Computed values

Co3Al2B2 (space group Cmmm), (111) surface by r2SCAN → surface energy σ 1.77 J/m²
α-FeP4 (space group P21/c), O on P's site, site 4e at 0.35 0.11 0.15 by r²SCAN with HSE06 band edges → luminescence band width at 300 K for capture of a hole by the defect with charge 0 0.19 eV
BaYAuSe2S (space group Cmcm, no. 63) by r²SCAN and r²SCAN+rVV10 (remark: has imaginary modes) → high-frequency dielectric constant 7.15, refractive index n 2.67, birefringence 0.161, below-gap reflectance 0.208, electronic polarizability 24.4 Å³ per formula unit, highest polar longitudinal optical phonon frequency 261 1/cm
MgAu2ZnAl (space group P3m1) by r2SCAN → compression modulus 100 GPa